Computed values

r²SCAN run on tetragonal Ti4Mn4H (I4/mmm) finished: cell volume V = 232.9 Å³, number of atoms in the cell = 18
r²SCAN run on orthorhombic FeTeSe (Pmn21) finished: cell volume V (Z = 2) = 112.9 Å³